DFT results

rVV10 run on copper aluminum diselenide (CuAlSe2) (space group Pm), at a pressure of 0.5 GPa finished: lowest optical-branch frequency at the BZ center (negative for an imaginary mode) = 19.28 cm^-1
DFT-r2SCAN run on Gd8Sn3O8 (space group C2/m), (100)-oriented surface, a half layer of Sn termination above O finished: specific surface energy = 0.98 J/m²
r²SCAN with HSE06 band edges run on ordered In0.5Al0.5N (space group Pna2_1), hydrogen in an interstitial position (H_{i}), at the defect's most favorable μ limit finished: energy of formation for net charge +1 with the electron chemical potential at the VBM = -0.55 eV, energy of formation for net charge 0 with the electron chemical potential at the VBM = 2.20 eV, energy of formation for net charge -1 with the electron chemical potential at the VBM = 5.45 eV
r²SCAN+rVV10 run on CsCeSe2 (space group P6_3/mmc) finished: electron effective mass m* = 11.00 mₑ